## cubic BaSrTiNbO6 (space group No. 216)
PBEsol+DMFT results
long-time d-shell moment in the paramagnet (maximum over sites): 0.142 Bohr magnetons
largest instantaneous d-shell moment m_inst: 1.430 Bohr magnetons
m*/m_band: 1.238

## triclinic LiNp4O12 (lithium neptunium oxide) (space group No. 2)
r2SCAN+U results
average QTAIM atomic volume of Li: 3.7 Å3
average QTAIM atomic volume of Np: 15.0 Å3
average QTAIM atomic volume of O: 16.1 Å3

## K2CdGeS4 (space group C2), on the lattice of K2CdSnS4
DFT-PBEsol results
calculated direct gap E_g,dir: 2.180 eV

## I4/mmm Ba3In2O6(001) on Fm-3m PbSe(100)
r2SCAN+rVV10 results
work per unit area to separate the interface into two free surfaces: 0.990 J/m2
shortest interatomic distance across the interface: 2.43 Å
interface dipole Δ: -1.43 eV

## Co2Au10In3Sn (space group Cm)
HISS results
calculated VBM–CBM gap: 0.00 eV

## trigonal Li2BaMg(PO4)2 (space group No. 147), temperature: 600 K
DFT-r2SCAN results
grain-interior phonon thermal conductivity parallel to a at 100 nm grain size: 1.8 W/m·K
κ_L along b in a single 100 nm grain: 1.8 W/m·K
lattice thermal conductivity along the c axis within a single 100 nm grain: 1.2 W/m·K

## hexagonal SrZnOSe (space group No. 186), negative charge carriers (e⁻)
r2SCAN + spin-orbit coupling results
maximum power factor per unit relaxation time (PF/τ) at 300 K: 2.1 ×10¹⁰ W/(m K² s)
maximum power factor per unit relaxation time (PF/τ) at 600 K: 6.0 ×10¹⁰ W/(m K² s)
maximum power factor per unit relaxation time (PF/τ) at 900 K: 12 ×10¹⁰ W/(m K² s)

## rhombohedral Mg2AlCr3S8 (magnesium aluminum chromium sulfide) (space group No. 166)
DFT-r2SCAN results
shear modulus G: 37 GPa
Young's modulus: 98 GPa

## HgSbAs (space group R3m), neutral As vacancy, As-rich
r2SCAN+rVV10 results
formation energy of the unrelaxed defect: 1.36 eV

## monoclinic La4AuO7 (lanthanum gold oxide) (space group No. 12)
DFT-r2SCAN results
spectral position of the reflectivity minimum: 660 nm
reflectivity at the bottom of the spectral dip: 11 %

## tetragonal CaZrSb (calcium zirconium antimonide) (space group No. 129)
DFT-r2SCAN results
D(E) averaged from about 0.2 eV below to about 0.2 eV above E_F: 0.306 states/eV per atom
isotropically averaged Drude plasma energy: 2.647 eV
free-carrier plasma energy in the ab plane: 3.221 eV
Drude ħω_p (c-axis component): 0.531 eV
⟨ρλ⟩ (orientational average): 36.42 10⁻¹⁶ Ω m²
ρλ figure of merit for basal-plane transport: 24.61 10⁻¹⁶ Ω m²

## tetragonal Ti3Ge(100) contact on orthorhombic MgSiN2(010)
r2SCAN+rVV10 with HSE06 band edges results
remark: this method failed a lab check: a barrier's change between two metals on one substrate
Schottky barrier Φ_n: 2.37 eV
Schottky barrier Φ_p: 3.22 eV

## tetragonal LiCuGa2Se4 (lithium copper gallium selenide) (space group No. 82)
DFT-r2SCAN results
mean atomic volume: 22.4 Å³ per atom

## orthorhombic BaBi2S4 (barium bismuth sulfide) (space group No. 63), (001) face, BaS termination above S and, on the other side, S termination above Bi
r2SCAN+rVV10 results
average surface formation energy: 0.49 J/m2
mean direction-averaged surface stress (tensile positive): -0.4 N/m

## orthorhombic BaCo(PO4)F (space group No. 19)
r2SCAN+U results
minimum P–O interatomic distance: 1.53 Å
minimum Co–O interatomic distance: 2.00 Å
minimum Co–F interatomic distance: 2.02 Å
minimum Ba–F interatomic distance: 2.64 Å

## KTl3Np2Te6 (space group C2/m)
r2SCAN+rVV10 results
calculated fundamental gap including spin–orbit effects: 0.00 eV

## 211 MAX phase V2AlC
OFR2 results
elastic constant C33: 344 GPa
elastic constant C44: 157 GPa
elastic constant C66: 131 GPa

## tetragonal KNaOsO4 (potassium sodium osmium oxide) (space group No. 82), osmium-189 Mössbauer spectra
DFT-r2SCAN results
isomer shift δ at the Os site referred to the iridium-189 source: -3.53 mm/s

## orthorhombic intermetallic Hf2Zn2Ga (space group No. 65)
DFT-r2SCAN results
second-order elastic constant C11: 223 GPa
second-order elastic constant C12: 72.6 GPa
second-order elastic constant C13: 89.0 GPa
second-order elastic constant C22: 215 GPa
second-order elastic constant C23: 86.7 GPa
second-order elastic constant C33: 180 GPa

## tetragonal intermetallic WPd2Cu (space group No. 123)
DFT-r2SCAN results
average QTAIM atomic volume of W: 14.2 Å3
average QTAIM atomic volume of Pd: 15.4 Å3
average QTAIM atomic volume of Cu: 11.5 Å3

## monoclinic BaLaBi2Se6 (barium lanthanum bismuth selenide) (space group No. 14)
r2SCAN+rVV10 shifted to the HSE06 gap results
RI at 589 nm (along b): 3.64
refractive index at 589 nm at 22° to the c axis: 4.47
n(589 nm) at 25° from the a axis: 5.04

## trigonal Ba3Ni2NpO9 (barium nickel neptunium oxide) (space group No. 164)
DFT-HSE06 results
magnitude of the largest Ni magnetic moment within atomic spheres: 1.36 Bohr magnetons
magnitude of the largest Np magnetic moment within atomic spheres: 1.13 Bohr magnetons
magnitude of the largest O magnetic moment within atomic spheres: 0.30 Bohr magnetons

## hexagonal BaMoSe3 (barium molybdenum selenide) (space group No. 194), P = 1 GPa
PBEsol+DMFT results
long-time d-shell moment in the paramagnet (maximum over sites): 1.268 Bohr magnetons
largest instantaneous d-shell moment m_inst: 2.102 Bohr magnetons
m*/m_band: 2.767

## RbKSb2O4 (space group C2)
DFT-r2SCAN results
effective hole mass along a direction tilted 8° from the c axis: 1.0 m0
effective mass of holes in the b direction: 9.1 m0
m_h* (8° from a*): 13 m0

## hexagonal MgVMo3N6 (magnesium vanadium molybdenum nitride) (space group No. 188), double counting: fixed, bands: r2scan, kelvin: 600
r2SCAN+DMFT at 600 K with a fixed double counting results
magnetic-ion PDOS normalized to the total DOS at the poorer DMFT gap edge (0 when the gap is absent or determined by a wide band): 0.00 %

## O-In-Ga-Zn glass (14.3 at.% In, 14.3 at.% Ga and 14.3 at.% Zn, balance O), substitutional Au impurity at the In site (Au_In), avg. over sites
DFT-HSE06 results
remark: this method failed its lab check; a learned potential made the glass
U_eff (q = 0): 1.76 eV
U_eff (q = -1): -0.35 eV

## orthorhombic Ba2MgBiSb (barium magnesium bismuth antimonide) (space group No. 36)
r2SCAN + spin-orbit coupling results
hole-band spin splitting: 0.00 meV
coefficient α of the SOC-induced valence-band spin splitting: 0.13 eV Å
conduction band spin-splitting energy: 0.00 meV
spin-splitting coefficient α_CB: 0.19 eV Å

## Sc2Ir2GaAl3 (space group Cm), 193Ir Mössbauer spectrum
DFT-r2SCAN results
mean IS (vs. metallic Ir): 1.23 mm/s

## ScIr2Ga2 (space group P4/mbm)
DFT-r2SCAN results
per-atom electron population of the occupied Ga(4p) states: 2.3
band center ε_4p − E_F of occupied Ga states: -4.65 eV

## Pd2MnAl (space group P4/mmm)
DFT-r2SCAN results
(ρλ)_max (worst transport axis): 34.8 ×10⁻¹⁶ Ω m²

## Ra2MnThO6 (space group Fm-3m)
DFT-HSE06 results
calculated VBM–CBM gap: 3.76 eV

## triclinic C48H20Cl4 (space group No. 2)
rVV10 results
remark: without LO-TO splitting
highest phonon wavenumber at q = 0 (without LO–TO splitting): 3178 cm-1